Simulation summary

Calculations on Cs2YMg3F12 (cesium yttrium magnesium fluoride) (space group R-3m) with r²SCAN yield a magnetic moment per atom of 0.1 μ_B/atom.
Calculations on electrons in Ca4PdO6 (space group R-3c) with HSE06 with spin–orbit coupling yield a 900 K Seebeck coefficient when doped to 1e+18 carriers per cubic centimeter of -825 μV K⁻¹, a 900 K Seebeck coefficient when doped to 1e+19 carriers per cubic centimeter of -627 μV K⁻¹, a 900 K Seebeck coefficient when doped to 1e+20 carriers per cubic centimeter of -428 μV K⁻¹ and a 900 K Seebeck coefficient when doped to 1e+21 carriers per cubic centimeter of -233 μV K⁻¹.
With r²SCAN, we obtain for RaRhCuH6 (space group P312) a formation energy of -0.3 eV/atom.
Calculations on an orthorhombic NiGe(001) contact on 4H SiC(11-20) with r²SCAN+rVV10 with HSE06 band edges (remark: this method failed a lab check: a barrier's change between two metals on one substrate) yield an electron barrier height of 1.32 eV and a hole barrier height of 1.82 eV.
With r²SCAN, we obtain for Ra3In4O9 (radium indium oxide) (space group R-3m) a mean Bader basin volume V_Bader of Ra of 26.7 Å^3, a mean Bader basin volume V_Bader of In of 12.0 Å^3 and a mean Bader basin volume V_Bader of O of 13.9 Å^3.
With r²SCAN, we obtain for BaLa4Ti4O15 (space group P3c1) a formation energy of -3.6 eV/atom.
Calculations on SrCo2Sn8 intermetallic (space group Cccm) with r²SCAN yield a V/N of 24 Å³/atom.
Calculations on ZrTi3Nb3 (space group P21/m) with r²SCAN yield a mean Bader basin volume V_Bader of Zr of 17.0 Å^3, a mean Bader basin volume V_Bader of Ti of 13.8 Å^3 and a mean Bader basin volume V_Bader of Nb of 23.4 Å^3.